{"formula": "Cs3ZnI5", "sg": "Pnma, orthorhombic", "xc": "r²SCAN+rVV10", "cell volume V [Å³]": 1659, "number of formula units Z": 4, "volume per atom [Å³]": 46.07}
{"formula": "HfSnTe4", "sg": "C2/m, monoclinic", "xc": "r²SCAN+D3(BJ)", "volume of the conventional unit cell (12 atoms) [Å³]": 389.5}
{"formula": "Ti5Ga3", "sg": "P63/mcm, hexagonal", "xc": "r²SCAN", "volume of the unit cell (16 atoms) [Å³]": 263.2, "volume per atom [Å³]": 16.45}
{"formula": "GaSn2Si2", "sg": "I-4, tetragonal", "xc": "r²SCAN+rVV10", "volume of the conventional unit cell (Z = 4) [Å³]": 522.2}
{"formula": "AgBi2S3F", "sg": "P21/m, monoclinic", "xc": "r²SCAN", "volume of the unit cell [Å³]": 304.9, "number of atoms in the cell": 14}
{"formula": "Rh3Te4", "sg": "R-3m, rhombohedral", "xc": "r²SCAN+rVV10", "cell volume (hexagonal axes) [Å³]": 479.5, "number of formula units Z": 3}
{"formula": "MgAl2HfO6", "sg": "R3, rhombohedral", "xc": "r²SCAN", "unit cell volume (hexagonal axes, Z = 3) [Å³]": 291.1}
{"formula": "simple cubic Ge", "sg": "Pm-3m", "xc": "PBE", "conventional cell volume (1 atom) [Å³]": 19.93, "volume per atom [Å³]": 19.93}
{"formula": "ZrTiNi2Ge4", "sg": "P4mm, tetragonal", "xc": "SevenNet-l3i5 (machine-learned potential)", "cell volume [Å³]": 121.9, "number of formula units Z": 1}
{"formula": "B3 magnesium sulfide", "xc": "r²SCAN", "unit cell volume [Å³]": 180.7, "number of atoms in the cell": 8}
{"formula": "Pd7Al", "sg": "Fm-3m", "xc": "r²SCAN+D3(BJ)", "volume of the conventional unit cell [Å³]": 462.3, "number of formula units Z": 4}
{"formula": "MnFeTi4O8", "sg": "F-43m", "xc": "PBEsol", "unit cell volume (56 atoms) [Å³]": 599.7}
{"formula": "Nb3Te", "sg": "Pm-3n", "xc": "PBEsol", "unit cell volume [Å³]": 142.6, "number of atoms in the cell": 8, "volume per atom [Å³]": 17.83}
{"formula": "Zr3SiO8", "sg": "P2/m, monoclinic", "xc": "PBEsol", "unit cell volume [Å³]": 138.3, "number of atoms in the cell": 12}
{"formula": "K2Cs2SSe", "sg": "P4mm", "xc": "LDA", "cell volume V [Å³]": 212.3, "number of formula units Z": 1}
{"formula": "Ca3ZnAl3Ga2", "sg": "P-62m, hexagonal", "xc": "r²SCAN", "unit cell volume (9 atoms) [Å³]": 190.8, "volume per atom [Å³]": 21.19}
{"formula": "TaPt2", "sg": "Cmcm", "xc": "r²SCAN+SOC", "unit cell volume [Å³]": 192.8, "number of formula units Z": 4}
{"formula": "face-centered cubic palladium", "xc": "r²SCAN", "unit cell volume (4 atoms) [Å³]": 59.68}
{"formula": "Mg2LiGe", "sg": "F-43m, cubic", "xc": "PET-OMat-S (machine-learned potential)", "unit cell volume (Z = 4) [Å³]": 305.0}
{"formula": "Zr2InGa", "sg": "P4/mmm, tetragonal", "xc": "PBEsol", "unit cell volume [Å³]": 78.84, "number of formula units Z": 1}
{"formula": "Sr3Nb2O8", "sg": "R-3m, rhombohedral", "xc": "r²SCAN", "unit-cell volume (hexagonal axes) [Å³]": 613.1, "number of formula units Z": 3}
{"formula": "Cu2HgIn2S5", "sg": "Cm, monoclinic", "xc": "r²SCAN", "cell volume (Z = 2) [Å³]": 442.6}
{"formula": "SnGe2N4", "sg": "P21/m, monoclinic", "xc": "SevenNet-l3i5 (machine-learned potential)", "cell volume V (14 atoms) [Å³]": 198.5}
{"formula": "Ru2AlSi", "sg": "P4/mmm, tetragonal", "xc": "PBEsol", "conventional cell volume [Å³]": 50.39, "number of formula units Z": 1}